DFT results

With r2SCAN, we obtain for Pb$_{2}$CdSnS$_{4}$ in P4mm, #99 a unit-cell volume (Z = 1) of 198.6 Å³.
With r2SCAN, we obtain for CoAu3 in P-6m2 a unit-cell volume (Z = 1) of 65.12 Å³.